Calculated properties

Task: estimate the DFT-PBEsol result for CdAg2SiSTe3 [#8] (ordered Cm structure with 67% unlike-atom pairs).
Answer: average volume per atom 28.0 A^3/atom

Q: What does DFT-HSE06 give for phosphorus-site sulfur in hexagonal Li3P [#194]?
A: The ε(+1/0) − Ev is 1.27 eV and the donor ionization energy (+1/0) is 0.04 eV.

Q: What does r2SCAN+rVV10 with HSE06 band edges give for the Fd-3m YNi2(111)/Fddd Ag2SeO4(001) interface (remark: this method failed a lab check: a barrier's change between two metals on one substrate)?
A: The Ec − EF at the interface is -0.13 eV and the EF − Ev at the interface is 2.16 eV.

Task: estimate the HSE06 with spin–orbit coupling result for LaAsP4 [#11].
Answer: S (undoped, third-best conducting axis, 600 K) -349 μV/K and S (undoped, third-best conducting axis, 900 K) -262 μV/K

Task: estimate the DFT-r2SCAN result for Zr3Gd4O12 [#1] (at a temperature of 300 K).
Answer: frequency ω at which the normalized cumulative κL of 100 nm grains reaches 50% 58 cm-1 and frequency ω at which the normalized cumulative κL of 100 nm grains reaches 90% 218 cm-1

Q: What does DFT-HSE06 give for the (11-20) surface of BiTlLiCs [#160] (slab thickness = 9.8 Å)?
A: The surface formation energy is 0.27 J/m².

Q: What does r2SCAN+rVV10 give for Tl2CdSnTe4 [I-42m]?
A: The constant-volume specific heat (Cv, 298 K) is 0.170 J g⁻¹ K⁻¹.

Task: estimate the DFT-r2SCAN result for FeSi-type OsSi [P213] (at 300 K).
Answer: phonon thermal conductivity 17 W/m-K, isotopically pure lattice thermal conductivity 17 W/m-K, lattice thermal conductivity κL for 100 nm grains 10 W/m-K, phonon thermal diffusivity 6.4 mm²/s, isochoric heat capacity per unit volume 2.66 MJ/(m³ K) and anharmonic phonon linewidth as a percentage of phonon frequency (weighted by heat capacity) 0.50